Simulation summary

formula	symmetry	theory	unit cell volume (hexagonal axes) [Å³]	number of atoms in the cell
Al₃In₅Sb₈	R3m	PET-MAD-S 1.6 (machine-learned potential)	1576	48